DFT results

When orthorhombic Ba2As2O7 (Pnma, #62) is calculated with hybrid DFT (HSE06), the cell volume V is 795.5 Å³ and the number of atoms in the cell is 44. When InSb2Se4Br (C2/m) is calculated with SCAN, the cell volume V (Z = 4) is 903.4 Å³ and the volume per atom is 28.23 Å³.